DFT results

With r²SCAN with HSE06 band edges, we obtain for the point defect Ga(N) in wurtzite GaN [P6_3mc] (remark: further charges may be stable) a transition level above valence band (+1/0) of 2.10 eV, a transition level below conduction band (+1/0) of 1.10 eV, a transition level above valence band (0/-1) of 2.40 eV and a transition level below conduction band (0/-1) of 0.79 eV.
With r²SCAN, we obtain for tetragonal Mg1 Ti2 V1 [P4/mmm] a magnon bandwidth of 367 meV.